crystal  space group  functional  calculated min. direct gap (incl. SOC) [eV]
ordered Cs$_{0.6}$Na$_{0.4}$I$_{0.6}$Cl$_{0.4}$  I4/mmm  r2SCAN+rVV10  3.94